First-principles data

| Compound | Space group | Theory | Result |
|---|---|---|---|
| monoclinic Sc<sub>3</sub>TaNb<sub>2</sub>C<sub>6</sub> | C2/m | PBEsol | volume of the unit cell (24 atoms) 275.0 Å³ |
| trigonal Mg<sub>6</sub>IrAg<sub>2</sub> | P-3m1 | LAK | unit cell volume (9 atoms) 168.9 Å³ |
| tetragonal Na<sub>2</sub>GaAlO<sub>4</sub> | I-4 | PBEsol | cell volume V 201.2 Å³; number of formula units Z 2 |
| TaVMo | Imma | PBEsol | volume of the unit cell 187.4 Å³; number of formula units Z 4 |
| tetragonal LaBiAl<sub>2</sub>O<sub>6</sub> | P4<sub>2</sub>/mcm | r2SCAN | unit cell volume 215.9 Å³; number of atoms in the cell 20 |
| cubic V<sub>2</sub>MoCu | Fm-3m | PBEsol | unit cell volume 211.6 Å³; number of formula units Z 4 |
| MgCd2ZnSO3 | Pm | r2SCAN | volume of the conventional unit cell (8 atoms) 125.9 Å³ |
| Ta5Ge3 | I4/mcm | PBEsol | unit cell volume 524.8 Å³; number of atoms in the cell 32; volume per atom 16.40 Å³ |